| compound | symmetry | method | remark | result |
|---|---|---|---|---|
| In4Ga2Se5S | #156 | HSE06+D3 | - | conventional cell volume (Z = 1) 332.0 Å³ |
| vanadium-gallium | #65 | PBE | - | conventional cell volume (8 atoms) 110.6 Å³; volume per atom 13.83 Å³ |
| CsMnBr2Cl3 | #74 | r2SCAN+rVV10 | - | cell volume V (Z = 4) 854.3 Å³; volume per atom 30.51 Å³ |
| NbW3O8 | Cm | r²SCAN | - | cell volume V (24 atoms) 298.2 Å³; volume per atom 12.43 Å³ |
| Cd4ZnS4Te | I-4m2 | Stillinger-Weber (force field) | - | conventional cell volume 505.8 Å³; number of formula units Z 2 |
| ReIr4 | #87 | PBEsol | - | cell volume 141.2 Å³; number of formula units Z 2 |
| RbO3Cl | #160 | SevenNet-0 (machine-learned potential) | - | volume of the conventional unit cell (hexagonal axes) 292.8 Å³; number of formula units Z 3 |
| Pd4Be3P | #139 | r²SCAN | - | cell volume (Z = 4) 417.3 Å³ |
| NaAg2F6 | #15 | r²SCAN | - | conventional cell volume (Z = 4) 507.2 Å³; volume per atom 14.09 Å³ |
| Fe3TiO6 | #1 | r2SCAN+U | - | volume of the unit cell 103.6 Å³; number of atoms in the cell 10 |
| Cr4OS3Cl4 | #25 | rev-vdW-DF2 | - | cell volume 227.8 Å³; number of formula units Z 1 |
| WTiC2 | #115 | SCAN | - | unit cell volume 51.32 Å³; number of atoms in the cell 4 |
| zinc indate | #139 | PBEsol | - | cell volume V 166.3 Å³; number of formula units Z 2 |
| wolframite-type nickel(II) molybdate | - | r2SCAN+U+rVV10 | - | volume of the unit cell 126.2 Å³; number of atoms in the cell 12; volume per atom 10.52 Å³ |
| BaZrPt | #129 | HISS+SOC | - | unit cell volume 173.6 Å³; number of formula units Z 2; volume per atom 28.93 Å³ |
| Ca2AgSn | #225 | LDA | - | cell volume (Z = 4) 390.8 Å³; volume per atom 24.42 Å³ |
| TiFeSb | #129 | r2SCAN+rVV10 | - | volume of the conventional unit cell 104.8 Å³; number of atoms in the cell 6 |
| Nb9Fe2Ru | C2/m | HSE06 | - | volume of the unit cell 385.7 Å³; number of formula units Z 2 |
| FePt4Zn | P4/mmm | SOGGA11 | - | volume of the unit cell 87.61 Å³; number of atoms in the cell 6 |
| Ge5Te6 | #6 | HSE06+D3 | - | unit-cell volume 318.2 Å³; number of formula units Z 1 |
| Sn3Pb3Se2Te4 | #6 | PBEsol | - | cell volume V 367.4 Å³; number of formula units Z 1; volume per atom 30.62 Å³ |
| WAlO4 | #14 | PBEsol | - | volume of the unit cell 121.3 Å³; number of atoms in the cell 12 |
| SnPt2S3Se3 | #156 | rev-vdW-DF2 | - | unit cell volume (Z = 1) 189.7 Å³ |
| orthorhombic NiGe | Pnma | HSE06 | - | unit cell volume (8 atoms) 105.3 Å³ |
| Te2O2I7Br | #1 | rVV10 | - | unit cell volume (12 atoms) 452.8 Å³ |
| Ag2O(SeO4) | #58 | r²SCAN | - | unit cell volume 543.0 Å³; number of atoms in the cell 32 |
| Ga2SeS | #160 | PBE+D3(BJ) | - | unit cell volume (hexagonal axes) 278.1 Å³; number of formula units Z 3 |
| ZnNi2O4 | Fd-3m | PBEsol | - | cell volume V 543.1 Å³; number of formula units Z 8 |
| SrGa2S2Se2 | #66 | SG4 | - | volume of the conventional unit cell 686.4 Å³; number of formula units Z 4; volume per atom 24.51 Å³ |
| AlB3N4 | #215 | AM05+SOC | - | cell volume 55.65 Å³; number of formula units Z 1 |
| NdPd2Pb2 | #139 | mBEEF | not the ground state | unit-cell volume 248.9 Å³; number of atoms in the cell 10; volume per atom 24.89 Å³ |
| cubic HfO2 | Fm-3m | revPBE | - | unit cell volume (Z = 4) 134.2 Å³; volume per atom 11.19 Å³ |